Computed values

| formula | space group | method | remark | computed G₀W₀ quasiparticle band gap [eV] |
|---|---|---|---|---|
| CsBiCdTe3 | Cmcm | G₀W₀@r2SCAN | - | 1.51 |
| tetragonal Ga<sub>2</sub>TeS<sub>2</sub> | I4<sub>1</sub>md | G₀W₀@r2SCAN | - | 3.53 |
| tetragonal PrNaTe<sub>2</sub> | I4<sub>1</sub>/amd | G₀W₀@r2SCAN | 4f levels left out | 2.21 |